formula	symmetry	method	magnetic moment [Bohr magnetons per atom]
C3 N6 Sc2	R32, rhombohedral	r2SCAN meta-GGA	0.00